Calculated properties

Task: estimate the r2SCAN result for CaBiTaO5 [Pbca].
Answer: net moment per formula unit 0.00 μB